Simulation summary

Calculations on conduction-band electrons in B1 Mg1 Na1 O3 (space group C2/c) with HSE06+SOC yield a highest power factor over relaxation time (300 K) of 2.9 ×10¹⁰ W/(m K² s), a highest power factor over relaxation time (600 K) of 8.2 ×10¹⁰ W/(m K² s) and a highest power factor over relaxation time (900 K) of 15 ×10¹⁰ W/(m K² s).